CuZnO5P [C2/m, #12]
functional: r2SCAN
cell volume V (Z = 4): 373.1 Å³

ordered WGe0.5Si1.5 [Immm, #71]
functional: SevenNet-l3i5 (machine-learned potential)
unit cell volume (24 atoms): 339.1 Å³